r2SCAN predicts that Sc2SnN (R-3m) has an interband part of Im ε(ω) at a photon energy of 3 eV of 11 and an interband part of Im ε(ω) at a photon energy of 5 eV of 7.4.

r2SCAN gives Y₂AgSi₃ (Fmmm, no. 69) an interband part of Im ε(ω) at a photon energy of 3 eV of 15 and an interband part of Im ε(ω) at a photon energy of 5 eV of 8.4.

r2SCAN predicts that Sr₃Cu₄Zn₄ (Immm, no. 71) has an interband part of Im ε(ω) at a photon energy of 3 eV of 4.9 and an interband part of Im ε(ω) at a photon energy of 5 eV of 2.8.

r2SCAN gives Fe₂AlSi (P4/mmm, no. 123) an interband part of Im ε(ω) at a photon energy of 0.5 eV of 8.1, an interband part of Im ε(ω) at a photon energy of 0.75 eV of 4.4, an interband part of Im ε(ω) at a photon energy of 1 eV of 3.6, an interband part of Im ε(ω) at a photon energy of 1.25 eV of 5.6, an interband part of Im ε(ω) at a photon energy of 1.5 eV of 9.6 and an interband part of Im ε(ω) at a photon energy of 2 eV of 17.

r2SCAN+rVV10 gives Ga5P3Te3 (Pmm2) an interband part of Im ε(ω) at a photon energy of 0.5 eV of 0.37, an interband part of Im ε(ω) at a photon energy of 0.75 eV of 0.36, an interband part of Im ε(ω) at a photon energy of 1 eV of 0.65, an interband part of Im ε(ω) at a photon energy of 1.25 eV of 0.62, an interband part of Im ε(ω) at a photon energy of 1.5 eV of 0.63 and an interband part of Im ε(ω) at a photon energy of 2 eV of 2.5.

r2SCAN gives Ta₅Ni₄As₄ (I4/m, no. 87) an interband part of Im ε(ω) at a photon energy of 3 eV of 16 and an interband part of Im ε(ω) at a photon energy of 5 eV of 11.

r2SCAN gives Sc3Mg2Ga4 (C2/m) an interband part of Im ε(ω) at a photon energy of 3 eV of 17 and an interband part of Im ε(ω) at a photon energy of 5 eV of 7.6.

r2SCAN predicts that Y2AlSe (Cmcm) has an interband part of Im ε(ω) at a photon energy of 0.5 eV of 36, an interband part of Im ε(ω) at a photon energy of 0.75 eV of 33, an interband part of Im ε(ω) at a photon energy of 1 eV of 28, an interband part of Im ε(ω) at a photon energy of 1.25 eV of 17, an interband part of Im ε(ω) at a photon energy of 1.5 eV of 13 and an interband part of Im ε(ω) at a photon energy of 2 eV of 10.

r2SCAN predicts that Zr₃Rh₂IrGa₃ (P6̄2m, no. 189) has an interband part of Im ε(ω) at a photon energy of 0.5 eV of 78, an interband part of Im ε(ω) at a photon energy of 0.75 eV of 33, an interband part of Im ε(ω) at a photon energy of 1 eV of 22, an interband part of Im ε(ω) at a photon energy of 1.25 eV of 16, an interband part of Im ε(ω) at a photon energy of 1.5 eV of 11 and an interband part of Im ε(ω) at a photon energy of 2 eV of 21.

r2SCAN predicts that Ca₂Zn₇ (R3̄m, no. 166) has an interband part of Im ε(ω) at a photon energy of 0.5 eV of 145, an interband part of Im ε(ω) at a photon energy of 0.75 eV of 55, an interband part of Im ε(ω) at a photon energy of 1 eV of 35, an interband part of Im ε(ω) at a photon energy of 1.25 eV of 26, an interband part of Im ε(ω) at a photon energy of 1.5 eV of 25 and an interband part of Im ε(ω) at a photon energy of 2 eV of 15.

r2SCAN+rVV10 predicts that TiNbSe₄ (C2/m, no. 12) has an interband part of Im ε(ω) at a photon energy of 0.5 eV of 21, an interband part of Im ε(ω) at a photon energy of 0.75 eV of 12, an interband part of Im ε(ω) at a photon energy of 1 eV of 14, an interband part of Im ε(ω) at a photon energy of 1.25 eV of 14, an interband part of Im ε(ω) at a photon energy of 1.5 eV of 14 and an interband part of Im ε(ω) at a photon energy of 2 eV of 6.6.

r2SCAN gives RhPt₃ (P4/mmm, no. 123) an interband part of Im ε(ω) at a photon energy of 0.5 eV of 166, an interband part of Im ε(ω) at a photon energy of 0.75 eV of 101, an interband part of Im ε(ω) at a photon energy of 1 eV of 61, an interband part of Im ε(ω) at a photon energy of 1.25 eV of 42, an interband part of Im ε(ω) at a photon energy of 1.5 eV of 33 and an interband part of Im ε(ω) at a photon energy of 2 eV of 24.

r2SCAN predicts that YRh₃H₆ (R32, no. 155) has an interband part of Im ε(ω) at a photon energy of 0.5 eV of 16, an interband part of Im ε(ω) at a photon energy of 0.75 eV of 17, an interband part of Im ε(ω) at a photon energy of 1 eV of 21, an interband part of Im ε(ω) at a photon energy of 1.25 eV of 22, an interband part of Im ε(ω) at a photon energy of 1.5 eV of 14 and an interband part of Im ε(ω) at a photon energy of 2 eV of 12.

r2SCAN+U predicts that K2NiF4-type Sr₂FeO₄ has an interband part of Im ε(ω) at a photon energy of 3 eV of 5.3 and an interband part of Im ε(ω) at a photon energy of 5 eV of 0.75.

r2SCAN predicts that BaCaIr2N2 (P-4m2) has an interband part of Im ε(ω) at a photon energy of 3 eV of 8.5 and an interband part of Im ε(ω) at a photon energy of 5 eV of 3.3.

r2SCAN+rVV10 predicts that CuSbTe (C2/m) has an interband part of Im ε(ω) at a photon energy of 3 eV of 16 and an interband part of Im ε(ω) at a photon energy of 5 eV of 11.

r2SCAN predicts that Pd₄Pt₅Cu₂ (C2/m, no. 12) has an interband part of Im ε(ω) at a photon energy of 3 eV of 12 and an interband part of Im ε(ω) at a photon energy of 5 eV of 4.6.

r2SCAN predicts that Ba₃InAlSi₂ (Imm2, no. 44) has an interband part of Im ε(ω) at a photon energy of 0.5 eV of 7.6, an interband part of Im ε(ω) at a photon energy of 0.75 eV of 7.0, an interband part of Im ε(ω) at a photon energy of 1 eV of 11, an interband part of Im ε(ω) at a photon energy of 1.25 eV of 11, an interband part of Im ε(ω) at a photon energy of 1.5 eV of 11 and an interband part of Im ε(ω) at a photon energy of 2 eV of 12.

r2SCAN gives V₂AlB₆ (P6/mmm, no. 191) an interband part of Im ε(ω) at a photon energy of 0.5 eV of 41, an interband part of Im ε(ω) at a photon energy of 0.75 eV of 34, an interband part of Im ε(ω) at a photon energy of 1 eV of 30, an interband part of Im ε(ω) at a photon energy of 1.25 eV of 36, an interband part of Im ε(ω) at a photon energy of 1.5 eV of 27 and an interband part of Im ε(ω) at a photon energy of 2 eV of 22.

r2SCAN predicts that Sr₂LaZn (P4mm, no. 99) has an interband part of Im ε(ω) at a photon energy of 3 eV of 4.3 and an interband part of Im ε(ω) at a photon energy of 5 eV of 3.5.

r2SCAN predicts that Mn₂AuC (R3̄m, no. 166) has an interband part of Im ε(ω) at a photon energy of 0.5 eV of 148, an interband part of Im ε(ω) at a photon energy of 0.75 eV of 77, an interband part of Im ε(ω) at a photon energy of 1 eV of 61, an interband part of Im ε(ω) at a photon energy of 1.25 eV of 31, an interband part of Im ε(ω) at a photon energy of 1.5 eV of 22 and an interband part of Im ε(ω) at a photon energy of 2 eV of 20.

r2SCAN predicts that Mg3Au4Zn4 (Immm) has an interband part of Im ε(ω) at a photon energy of 0.5 eV of 131, an interband part of Im ε(ω) at a photon energy of 0.75 eV of 86, an interband part of Im ε(ω) at a photon energy of 1 eV of 50, an interband part of Im ε(ω) at a photon energy of 1.25 eV of 34, an interband part of Im ε(ω) at a photon energy of 1.5 eV of 25 and an interband part of Im ε(ω) at a photon energy of 2 eV of 15.

r2SCAN gives Co₅Ga₃ (Cmmm, no. 65) an interband part of Im ε(ω) at a photon energy of 0.5 eV of 42, an interband part of Im ε(ω) at a photon energy of 0.75 eV of 28, an interband part of Im ε(ω) at a photon energy of 1 eV of 37, an interband part of Im ε(ω) at a photon energy of 1.25 eV of 33, an interband part of Im ε(ω) at a photon energy of 1.5 eV of 22 and an interband part of Im ε(ω) at a photon energy of 2 eV of 13.

r2SCAN predicts that Ga₅Sn₂ (C2/m, no. 12) has an interband part of Im ε(ω) at a photon energy of 0.5 eV of 116, an interband part of Im ε(ω) at a photon energy of 0.75 eV of 85, an interband part of Im ε(ω) at a photon energy of 1 eV of 74, an interband part of Im ε(ω) at a photon energy of 1.25 eV of 56, an interband part of Im ε(ω) at a photon energy of 1.5 eV of 48 and an interband part of Im ε(ω) at a photon energy of 2 eV of 34.

r2SCAN gives Y2Pt4Ga3Al (P-4m2) an interband part of Im ε(ω) at a photon energy of 3 eV of 8.0 and an interband part of Im ε(ω) at a photon energy of 5 eV of 7.2.

r2SCAN+rVV10 predicts that Y₈CuTe₄Se₃ (R3̄m, no. 166) has an interband part of Im ε(ω) at a photon energy of 3 eV of 5.1 and an interband part of Im ε(ω) at a photon energy of 5 eV of 8.7.

r2SCAN gives CaNi₅Ga₂ (Immm, no. 71) an interband part of Im ε(ω) at a photon energy of 0.5 eV of 40, an interband part of Im ε(ω) at a photon energy of 0.75 eV of 48, an interband part of Im ε(ω) at a photon energy of 1 eV of 45, an interband part of Im ε(ω) at a photon energy of 1.25 eV of 40, an interband part of Im ε(ω) at a photon energy of 1.5 eV of 33 and an interband part of Im ε(ω) at a photon energy of 2 eV of 20.

r2SCAN gives TiNbAs (Pmmn, no. 59) an interband part of Im ε(ω) at a photon energy of 0.5 eV of 97, an interband part of Im ε(ω) at a photon energy of 0.75 eV of 58, an interband part of Im ε(ω) at a photon energy of 1 eV of 37, an interband part of Im ε(ω) at a photon energy of 1.25 eV of 28, an interband part of Im ε(ω) at a photon energy of 1.5 eV of 28 and an interband part of Im ε(ω) at a photon energy of 2 eV of 25.

r2SCAN+rVV10 gives La₄SbTeSe₂ (Imma, no. 74) an interband part of Im ε(ω) at a photon energy of 0.5 eV of 35, an interband part of Im ε(ω) at a photon energy of 0.75 eV of 12, an interband part of Im ε(ω) at a photon energy of 1 eV of 6.6, an interband part of Im ε(ω) at a photon energy of 1.25 eV of 3.5, an interband part of Im ε(ω) at a photon energy of 1.5 eV of 2.7 and an interband part of Im ε(ω) at a photon energy of 2 eV of 3.6.

r2SCAN predicts that Cu₃Co₃S₈ (R3̄m, no. 166) has an interband part of Im ε(ω) at a photon energy of 0.5 eV of 40, an interband part of Im ε(ω) at a photon energy of 0.75 eV of 23, an interband part of Im ε(ω) at a photon energy of 1 eV of 8.0, an interband part of Im ε(ω) at a photon energy of 1.25 eV of 10, an interband part of Im ε(ω) at a photon energy of 1.5 eV of 16 and an interband part of Im ε(ω) at a photon energy of 2 eV of 14.

r2SCAN gives Ru₅Al₄Si (P4/mmm, no. 123) an interband part of Im ε(ω) at a photon energy of 0.5 eV of 22, an interband part of Im ε(ω) at a photon energy of 0.75 eV of 6.3, an interband part of Im ε(ω) at a photon energy of 1 eV of 3.3, an interband part of Im ε(ω) at a photon energy of 1.25 eV of 2.3, an interband part of Im ε(ω) at a photon energy of 1.5 eV of 1.6 and an interband part of Im ε(ω) at a photon energy of 2 eV of 3.1.

r2SCAN gives La₂Pt₄GaSb₃ (P4̄m2, no. 115) an interband part of Im ε(ω) at a photon energy of 0.5 eV of 45, an interband part of Im ε(ω) at a photon energy of 0.75 eV of 26, an interband part of Im ε(ω) at a photon energy of 1 eV of 19, an interband part of Im ε(ω) at a photon energy of 1.25 eV of 14, an interband part of Im ε(ω) at a photon energy of 1.5 eV of 13 and an interband part of Im ε(ω) at a photon energy of 2 eV of 16.